Calculated properties

AgMn$_{3}$C$_{4}$O$_{12}$ [R32] by r2SCAN+U => unscreened plasma frequency 0.97 eV, rms electron group velocity at E$_{F}$ 1.17 ×10⁵ m/s, ρλ 65.3 ×10⁻¹⁶ Ω m², ħω_p,min 0.86 eV, maximum plasma frequency 1.02 eV, resistivity–mean free path product along the best axis 62.0 ×10⁻¹⁶ Ω m²
Ti$_{2}$MgO$_{4}$ [P1] by r2SCAN+U => K$_{0}$ 167 GPa